TiMo4 (10-11) surface (R-3m, #166), 11.0 Å slab by PET-OMat-S (machine-learned potential) → surface energy 3.08 J/m2